Compound	Symmetry	Case	lab value	Method	Result
YNi5Ga7	Imm2, No. 44	-	-	r2SCAN+DMFT at 600 K with a fixed double counting	relative DMFT spectral weight of the magnetic ions at the poorer gap edge (taken as 0 for no gap or a gap set by a wide band) 0.00 %; electronic heat capacity coefficient by DMFT 15.3 mJ/(mol K²)
NbCoNiAl	F-43m, No. 216	at 3 gigapascals	-	PBEsol+DMFT	electronic heat capacity coefficient 17.668 mJ/(mol K²)
ZnInGa5	P4/mmm, No. 123	-	-	DFT (r2SCAN)	convex hull distance ΔE_hull 134 meV per atom; atomization energy per atom 2.45 eV/atom; N(E_F) 0.36 per eV per atom; bare Sommerfeld coefficient 6.02 mJ/(mol K²); density ρ 6.53 g/cm3
Y3Ga8Al3	Immm, No. 71	-	-	DFT (r2SCAN)	convex hull distance ΔE_hull 29 meV per atom; atomization energy per atom 3.75 eV/atom; N(E_F) 0.25 per eV per atom; bare Sommerfeld coefficient 8.3 mJ/(mol K²); density ρ 5.75 g/cm3
Au2GeTe3	Imm2, No. 44	-	-	r2SCAN+rVV10	convex hull distance ΔE_hull 96 meV per atom; atomization energy per atom 3.18 eV/atom; N(E_F) 0.24 per eV per atom; bare Sommerfeld coefficient 3.36 mJ/(mol K²); density ρ 7.86 g/cm3; formation energy per atom including spin-orbit coupling 0.026 eV/atom
K2NaRuF6	P21/c, No. 14	-	-	DFT (r2SCAN)	C_V,m at 50 K 63 J/(mol K); C_V,m at 100 K 131 J/(mol K); C_V,m at 200 K 193 J/(mol K); C_V,m at 298 K 218 J/(mol K); C_V,m at 600 K 240 J/(mol K); C_V,m at 1000 K 246 J/(mol K)
gamma-MoC	-	-	MoC (phase not stated): Sommerfeld coefficient 4.4 mJ/(mol K²) (nearly stoichiometric, composition closest to 1:1)	PBEsol+DMFT	electronic heat capacity coefficient 1.024 mJ/(mol K²)
Ti6Fe24AlSi17	Immm, No. 71	-	-	r2SCAN, harmonic, at constant volume	r2SCAN harmonic phonon heat capacity at 298 K 994 J/(mol K)